At the PBEsol level, Mn5Co3 in I4/mmm (remark: another spin order may be lower) shows a magnetic moment of 0.61 μB/formula unit.